Simulation summary

[r2SCAN+U] triclinic BaHoFe4O7 [P1]: effective valence band density of states (300 K) = 8.4e+19 per cm³, splitting between the top valence band and the next same-spin band = 0.27 eV, energy offset to the valence-band maximum of the other spin channel = 0.23 eV
[r2SCAN+rVV10 shifted to the HSE06 gap] orthorhombic C4H4AgF4N2NbO [Cmce]: static refractive index n(0) = 1.75, ε_∞ = 3.05, index of refraction at 589 nm = 1.79, long-wavelength Δn = 0.120, double refraction for 589 nm light = 0.129, Abbe number = 24
[GGA-PBEsol] monoclinic NbSn2PtTe7Se [Pm], -1.5% uniaxial strain along [001]: longest Sn–X distance (X = first-shell neighbor) = 3.063 Å, average transverse strain = 0.643 %
[B3LYP] weissbergite (TlSbS2) [P-1], on the r2SCAN+rVV10 structure (remark: it relaxed far from the starting structure): calculated electronic band gap = 2.35 eV [measured: band gap = 1.56 eV (300 K, indirect, reflectivity)]
[r2SCAN meta-GGA] orthorhombic Hf4GaN2 [Cmcm], (001)-oriented surface: surface formation energy = 2.13 J m⁻²
[r2SCAN meta-GGA] tetragonal LaAsS [I4/mmm]: mean La Bader volume = 20.2 Å3, mean As Bader volume = 24.7 Å3, mean S Bader volume = 26.3 Å3
[r2SCAN meta-GGA] orthorhombic Tb2SnS5 [Pbam]: Tb rms displacement from equilibrium along a, ⟨u_a²⟩^(1/2), at 298 K = 0.095 Å, RMS atomic displacement (Tb, b axis, 298 K) = 0.078 Å, rms displacement of Tb along c at 298 K = 0.072 Å, Sn rms displacement from equilibrium along a, ⟨u_a²⟩^(1/2), at 298 K = 0.090 Å, RMS atomic displacement (Sn, b axis, 298 K) = 0.076 Å, rms displacement of Sn along c at 298 K = 0.071 Å
[HSE06 hybrid DFT] orthorhombic GaAl4Sb5 [Imm2], silicon-on-gallium substitution (remark: further charges may be stable): transition level (1+/1-) above E_v = 1.48 eV, transition level (1+/1-) below E_c = 0.12 eV